palladosilicide (Pd$_2$Si), nitrogen interstitial (N$_{\mathrm{i}}$)
functional: r2SCAN
partial atomic volume of a single added N atom: 14.4 Å³
change in total magnetization of the cell upon insertion of one N atom: 0.00 Bohr magnetons